crystal & space group & method & bulk modulus K [GPa] \\
\hline
Lu5Ru2O12 & C2/m & r2SCAN & 183 \\
Cu$_3$CoFe$_8$O$_{16}$ (copper cobalt iron oxide) & Pmna, No. 53 & r2SCAN & 175 \\
Y$_4$AsP$_2$Se & P2/m, No. 10 & r2SCAN & 87 \\
Li$_3$Ho$_5$S$_8$ (lithium holmium sulfide) & I4/mmm, No. 139 & r2SCAN & 80 \\
NbAuGaAl & Pmmm & r2SCAN & 155 \\
AgAuSe (silver gold selenide) & C2/m, No. 12 & r2SCAN & 32 \\
Sc2Rh4ZnSn & R-3m & PBEsol & 176 \\
CoCu$_2$SiO$_5$ & C2/m, No. 12 & r2SCAN+U & 126 \\